Compound; Space group; System; Theory; Remark; Result
monoclinic Mg6SeS5; C2/m, monoclinic; p-type transport; r²SCAN with spin–orbit coupling; -; "Seebeck coefficient at 900 K (doping 1e+18 per cm³) 772 μV/K; Seebeck coefficient at 900 K (doping 1e+19 per cm³) 574 μV/K; Seebeck coefficient at 900 K (doping 1e+20 per cm³) 377 μV/K; Seebeck coefficient at 900 K (doping 1e+21 per cm³) 189 μV/K"
triclinic CrSr2N3; P-1, triclinic; free carriers (electrons); HSE06 with spin–orbit coupling; -; "Seebeck coefficient at 900 K (doping 1e+18 per cm³) -720 μV/K; Seebeck coefficient at 900 K (doping 1e+19 per cm³) -522 μV/K; Seebeck coefficient at 900 K (doping 1e+20 per cm³) -325 μV/K; Seebeck coefficient at 900 K (doping 1e+21 per cm³) -139 μV/K"
hexagonal thallous arsenate; P63, hexagonal; p-type transport; HSE06 with spin–orbit coupling; -; "Seebeck coefficient at 900 K (doping 1e+18 per cm³) 744 μV/K; Seebeck coefficient at 900 K (doping 1e+19 per cm³) 546 μV/K; Seebeck coefficient at 900 K (doping 1e+20 per cm³) 347 μV/K; Seebeck coefficient at 900 K (doping 1e+21 per cm³) 152 μV/K"
monoclinic CuH10C10P2O2I; C2, monoclinic; free carriers (electrons); HSE06 with spin–orbit coupling; -; "Seebeck coefficient at 900 K (doping 1e+18 per cm³) -740 μV/K; Seebeck coefficient at 900 K (doping 1e+19 per cm³) -542 μV/K; Seebeck coefficient at 900 K (doping 1e+20 per cm³) -343 μV/K; Seebeck coefficient at 900 K (doping 1e+21 per cm³) -143 μV/K"
trigonal In4Sc2O9; P-3c1, trigonal; free carriers (electrons); HSE06 with spin–orbit coupling; -; "Seebeck coefficient at 900 K (doping 1e+18 per cm³) -495 μV/K; Seebeck coefficient at 900 K (doping 1e+19 per cm³) -300 μV/K; Seebeck coefficient at 900 K (doping 1e+20 per cm³) -126 μV/K"
monoclinic SnGeS3; P21/c, monoclinic; p-type transport; HSE06 with spin–orbit coupling; -; "Seebeck coefficient at 900 K (doping 1e+18 per cm³) 620 μV/K; Seebeck coefficient at 900 K (doping 1e+19 per cm³) 422 μV/K; Seebeck coefficient at 900 K (doping 1e+20 per cm³) 234 μV/K; Seebeck coefficient at 900 K (doping 1e+21 per cm³) 95 μV/K"
AgP3O8; C2/m; holes; r²SCAN with spin–orbit coupling; The holes are so heavy that they may hop rather than move in bands, which the calculation assumes; "Seebeck coefficient at 900 K (doping 1e+18 per cm³) 841 μV/K; Seebeck coefficient at 900 K (doping 1e+19 per cm³) 642 μV/K; Seebeck coefficient at 900 K (doping 1e+20 per cm³) 443 μV/K; Seebeck coefficient at 900 K (doping 1e+21 per cm³) 240 μV/K"
M-YTaO4; C2/c; electrons; r²SCAN with spin–orbit coupling; -; "Seebeck coefficient at 900 K (doping 1e+18 per cm³) -780 μV/K; Seebeck coefficient at 900 K (doping 1e+19 per cm³) -582 μV/K; Seebeck coefficient at 900 K (doping 1e+20 per cm³) -384 μV/K; Seebeck coefficient at 900 K (doping 1e+21 per cm³) -191 μV/K"